DFT results

crystal  symmetry  method  net moment per formula unit [μB]
Y3O3(OH)Se  C2  optB86b-vdW  0.00
CsCuCo₂O₆  P1̄, #2  r²SCAN  0.00